With r2SCAN, we obtain for ZrTaMo2 (Imm2) a Zr-4d N(EF) per eV per Zr atom of 0.56, a Ta-5d N(EF) per eV per Ta atom of 0.69 and a Mo-4d N(EF) per eV per Mo atom of 0.70.

Calculations on Mg₅Au₆In (Immm) with r2SCAN yield an Au-5d N(EF) per eV per Au atom of 0.047, an In-5s N(EF) per eV per In atom of 0.081 and an In-5p N(EF) per eV per In atom of 0.42.

Calculations on Ac₄Mg₃Cd (P4/mmm) with r2SCAN yield an Ac-6d N(EF) per eV per Ac atom of 1.52, an Ac-5f N(EF) per eV per Ac atom of 0.20 and a Cd-4d N(EF) per eV per Cd atom of 0.020.

With r2SCAN, we obtain for Ta₂MoRh (Fm-3m) a Ta-5d N(EF) per eV per Ta atom of 0.79, a Mo-4d N(EF) per eV per Mo atom of 0.40 and a Rh-4d N(EF) per eV per Rh atom of 0.88.

With r2SCAN, we obtain for CaAg2Ga (Pnma) a Ca-3d N(EF) per eV per Ca atom of 0.30, an Ag-4d N(EF) per eV per Ag atom of 0.047, a Ga-4s N(EF) per eV per Ga atom of 0.024 and a Ga-4p N(EF) per eV per Ga atom of 0.57.

With r2SCAN, we obtain for HfAuSi (C2/m) a Hf-5d N(EF) per eV per Hf atom of 0.67, an Au-5d N(EF) per eV per Au atom of 0.094 and a Si-3p N(EF) per eV per Si atom of 0.11.

With r2SCAN, we obtain for Y2Pd2Pt4P (I4/mmm) an Y-4d N(EF) per eV per Y atom of 0.39, a Pd-4d N(EF) per eV per Pd atom of 0.18, a Pt-5d N(EF) per eV per Pt atom of 0.28 and a P-3p N(EF) per eV per P atom of 0.24.

With r2SCAN, we obtain for BaSr₄In₅ (P4/mmm) a Ba-5d N(EF) per eV per Ba atom of 0.18, a Sr-4d N(EF) per eV per Sr atom of 0.17, an In-5s N(EF) per eV per In atom of 0.028 and an In-5p N(EF) per eV per In atom of 0.25.

Calculations on BaPdCuP₂ (I-4m2) with r2SCAN yield a Ba-5d N(EF) per eV per Ba atom of 0.17, a Pd-4d N(EF) per eV per Pd atom of 0.28, a Cu-3d N(EF) per eV per Cu atom of 0.12 and a P-3p N(EF) per eV per P atom of 0.32.

Calculations on Mg₂Rh₅Si₂As (P4/mbm) with r2SCAN yield a Rh-4d N(EF) per eV per Rh atom of 0.23, a Si-3p N(EF) per eV per Si atom of 0.084, an As-4s N(EF) per eV per As atom of 0.058 and an As-4p N(EF) per eV per As atom of 0.24.

Calculations on La₆Ge₃TeS₂ (C2/m) with r2SCAN+rVV10 yield a La-5d N(EF) per eV per La atom of 0.13, a La-4f N(EF) per eV per La atom of 0.032, a Ge-4s N(EF) per eV per Ge atom of 0.00, a Ge-4p N(EF) per eV per Ge atom of 0.26, a Te-5s N(EF) per eV per Te atom of 0.00 and a Te-5p N(EF) per eV per Te atom of 0.054.

Calculations on Mg2Ni9P3 (C2/c) with r2SCAN yield a Ni-3d N(EF) per eV per Ni atom of 0.61 and a P-3p N(EF) per eV per P atom of 0.35.

With r2SCAN+rVV10, we obtain for neodymium tritelluride (NdTe₃) (Cmcm) a Nd-5d N(EF) per eV per Nd atom of 0.033, a Te-5s N(EF) per eV per Te atom of 0.016 and a Te-5p N(EF) per eV per Te atom of 0.23.

Calculations on Mg₁₆Al₁₃ (Cm) with r2SCAN yield an Al-3p N(EF) per eV per Al atom of 0.31.

With r2SCAN, we obtain for Y₂AuGa (P4/mmm) an Y-4d N(EF) per eV per Y atom of 0.62, an Au-5d N(EF) per eV per Au atom of 0.084, a Ga-4s N(EF) per eV per Ga atom of 0.034 and a Ga-4p N(EF) per eV per Ga atom of 0.32.

Calculations on NbGaAl₂ (I-4m2) with r2SCAN yield a Nb-4d N(EF) per eV per Nb atom of 0.49, a Ga-4s N(EF) per eV per Ga atom of 0.002, a Ga-4p N(EF) per eV per Ga atom of 0.024 and an Al-3p N(EF) per eV per Al atom of 0.019.